## Sn4In4Sr3 (space group Immm)
r²SCAN results
remark: elastically unstable
elastic constant (C44): -5.6 GPa
elastic constant (C55): 7.5 GPa
elastic constant (C66): 14.7 GPa

## Ga2O5P (space group P-1)
r²SCAN results
elastic constant (C45): 2.2 GPa
elastic constant (C46): -12.9 GPa
elastic constant (C56): -8.2 GPa

## Rh5TiSc2B2 (space group P4/mbm)
r²SCAN results
elastic constant (C11): 351 GPa
elastic constant (C12): 144 GPa
elastic constant (C13): 147 GPa
elastic constant (C33): 355 GPa
elastic constant (C44): 102 GPa
elastic constant (C66): 125 GPa

## CuFe8Nb3 (space group R3m)
r²SCAN results
elastic constant (C11): 283 GPa
elastic constant (C12): 105 GPa
elastic constant (C13): 82.2 GPa
elastic constant (C33): 303 GPa
elastic constant (C44): 85.0 GPa
elastic constant (C14): -21.1 GPa